compound & space group & case & theory & remark & result & experiment \\
\hline
Rb2BaCd2O4 & C2/m & on the lattice of Cs2BaCd2O4 & hybrid DFT (HSE06) & - & lowest zone-center optical phonon frequency (negative if imaginary) 44.66 cm-1 & - \\
Sm4Si2O7Se3 & I41/amd & - & DFT (r2SCAN) & - & samarium 5d occupation number per atom 1.4; centroid of the occupied Sm 5d PDOS (E_VBM = 0) -3.75 eV; silicon 3p occupation number per atom 0.9; centroid of the occupied Si 3p PDOS (E_VBM = 0) -6.41 eV; oxygen 2p occupation number per atom 5.0; centroid of the occupied O 2p PDOS (E_VBM = 0) -4.80 eV & - \\
AlAu₂Y & Fm3̄m, #225 & - & DFT (LDA) & - & calculated band gap 0.00 eV & - \\
Au₃Cs₄ & I4̄3d, #220 & - & DFT (r2SCAN) & - & interband part of Im ε(ω) at a photon energy of 3 eV 0.73; interband part of Im ε(ω) at a photon energy of 5 eV 5.1 & - \\
R3̄m SrSn₂As₂(0001)/P6/mmm yttrium disilicide (101̄1) & - & - & r2SCAN+rVV10 & - & work of interfacial separation 0.682 J m-2; closest atomic contact across the interface 2.88 Å; Φ(SrSn₂As₂) − Φ(YSi₂) -0.265 eV & - \\
FeKAsF₆ & C2, #5 & - & r2SCAN+U & - & valence-band separation Ev1 − Ev2 within the VBM spin channel 1.68 eV; separation of the valence-band edges of the two spin channels 1.32 eV & - \\
1T-TaSe₂/1L platinum ditelluride contact & - & - & r2SCAN+rVV10 with HSE06 band edges & this method failed a lab check: a barrier's change between two contacts, against spectra & n-SBH 0.754 eV; p-SBH -0.103 eV & - \\
Zn₂RbBr₅ & C2, #5 & - & WC & - & calculated smallest direct gap 3.469 eV & - \\
RbCsF₃ & Cm, #8 & - & r2SCAN shifted to the HSE06 gap & - & direct-transition absorption onset at α = 1 × 10⁴ cm⁻¹ 3.23 eV; calculated offset of the absorption onset above the band gap 0.00 eV; direct-transition absorption onset at α = 10 × 10⁴ cm⁻¹ 3.36 eV; direct optical absorption coefficient α at λ = 589 nm 0.00 per μm; limiting efficiency of a 0.5-micrometre-thick solar cell based on the direct absorption spectrum 2.4 % & - \\
IrNiSr₂O₆ & P1, #1 & - & r2SCAN+U & - & elastic stiffness constant C45 1.9 GPa; elastic stiffness constant C46 1.8 GPa; elastic stiffness constant C56 2.0 GPa & - \\
P6₃mc aluminum nitride (101̄0)/Cmc2₁ aluminum tetraoxycarbide (110) & - & - & r2SCAN+rVV10 & - & work of interfacial separation 1.70 J m-2; closest atomic contact across the interface 1.85 Å; interface dipole (ID) -0.57 eV & - \\
Sc2O2ClBr & - & Se substituting for Br in a sheet, 1 in 4 & hybrid DFT (HSE06) & - & lattice parameter a 3.521 Å; lattice parameter b 3.939 Å; out-of-plane distance between the outermost atoms 5.753 Å; average of the 2 shortest interatomic distances from the doping site 2.724 Å; per-atom area change ΔA/A0 0.038 % & - \\
In₄S₃Cl₃ & P3̄1m, #162 & - & an optimally tuned hybrid (PBE-based) & - & tuned amount of Fock exchange in the short range 31.7 %; ⟨r²⟩ − ⟨r⟩² of the Wannier function used for tuning 2.84 Å² & - \\
BaSO₄ & Pnma, #62 & - & DFT (r2SCAN) & - & hull distance 0.0 meV per atom; E_coh per atom 5.18 eV atom⁻¹; density 4.45 g cm⁻³ & cohesive energy = 2929 kJ/mol (298 K, enthalpy of atomisation at 298.15 K), density = 4.5 g/cm³ (rhombic) \\
(110)-oriented NiRh₄ surface & I4/m, #87 & slab thickness = 12.5 Å & r2SCAN+rVV10 & - & electron work function 4.80 eV & - \\
C18H14Te & C2/c & - & r2SCAN+rVV10 & - & E_form 0.15 eV atom⁻¹ & - \\
Ni2PdTiO6 & R3 & - & r2SCAN+U & - & spontaneous electric polarisation (Ps) 90.1 μC cm⁻²; upper limit of the energy barrier to polarisation reversal 159 meV per atom; upper limit on the depth of the polar energy well 56.3 meV per atom; upper bound on the ideal switching field 87.2 MV/cm; energy difference ΔE (non-polar reference minus polar structure) 56.3 meV per atom & - \\
AgVO₅As & C2/c, #15 & - & r2SCAN+U & - & band gap pressure coefficient -25.9 meV/GPa; calculated ∂Eg/∂(ln V) 2.95 eV; calculated logarithmic volume derivative of the minimum direct bandgap 2.89 eV; fractional change in magnetic moment per fractional change in volume 0.12; inverse volume compressibility 114 GPa & - \\
TlSbO₃ & P3̄1c, #163 & - & r2SCAN+rVV10 & - & effective mass of conduction electrons within the a–b plane 2.6 mₑ; effective mass of electrons along the crystallographic c axis 0.97 mₑ & - \\
IrAgLa₂O₆ & R3̄, #148 & - & DFT (r2SCAN) & - & silver 4d occupation number per atom 9.7; centroid of the occupied Ag 4d PDOS (E_VBM = 0) -2.75 eV; lanthanum 5d occupation number per atom 1.1; centroid of the occupied La 5d PDOS (E_VBM = 0) -4.00 eV; lanthanum 4f occupation number per atom 0.2; centroid of the occupied La 4f PDOS (E_VBM = 0) -2.91 eV & - \\
AgInGeSe4 & I-4 & - & perturbation theory (r2SCAN) & - & ε_inf specified in the AMSET settings 7.9 & - \\
CuPdTi₂ & P4/mmm, #123 & - & DFT (r2SCAN) & - & K0 146 GPa & - \\
BeNaAs & P6₃/mmc, #194 & - & DFT (r2SCAN) & - & elastic stiffness constant C11 165 GPa; elastic stiffness constant C12 33.9 GPa; elastic stiffness constant C13 9.6 GPa; elastic stiffness constant C33 58.1 GPa; elastic stiffness constant C44 20.2 GPa & - \\
(011)-oriented NbGe surface & Immm, #71 & - & DFT (r2SCAN) & - & electron work function 4.52 eV & - \\
SnIn₉Mg₂ & P4/mmm, #123 & - & DFT (r2SCAN) & - & EFG tensor eigenvalue Vzz for Mg 0.08 ×10²¹ V/m²; ηQ(Mg) 0.00; magnitude of the Mg quadrupole coupling constant 0.401 MHz; frequency of the uppermost Mg NQR line 0.120 MHz; EFG tensor eigenvalue Vzz for Sn 4.48 ×10²¹ V/m²; ηQ(Sn) 0.00 & - \\
FeN₂Se₂ & C2/m, #12 & - & r2SCAN+rVV10 & - & spin polarization of the current -6 % & - \\
amorphous Zr2Al2O7 & - & N on O's site, mean over sites & hybrid DFT (HSE06) & this method failed its lab check; a learned potential made the glass & effective correlation energy U_eff at q = 0 -0.54 eV & - \\
In₂Ag₅Cl₁₂ & C2/m, #12 & - & r2SCAN+rVV10 & - & E_form -0.97 eV atom⁻¹ & - \\
PtZrCa & P4/nmm, #129 & - & DFT (r2SCAN) & - & zirconium 4d occupation number per atom 3.2; band center ε_4d − EF of occupied Zr states -2.29 eV; platinum 5d occupation number per atom 9.0; band center ε_5d − EF of occupied Pt states -3.90 eV & - \\
melt-quenched amorphous Co–Ni–B (38 at.% Co, 32 at.% Ni and 30 at.% B) & - & - & DFT (r2SCAN) & a learned potential made the glass & density 8.05 g cm⁻³ & - \\
HgFr₂Po₂ & C2/m, #12 & - & r2SCAN+rVV10 & - & mercury 5d occupation number per atom 9.9; centroid of the occupied Hg 5d PDOS (E_VBM = 0) -7.01 eV; polonium 6p occupation number per atom 5.0; centroid of the occupied Po 6p PDOS (E_VBM = 0) -1.10 eV & - \\
CuLuOTe & P4/nmm, #129 & - & hybrid DFT (HSE06) & - & E_form -1.95 eV atom⁻¹ & - \\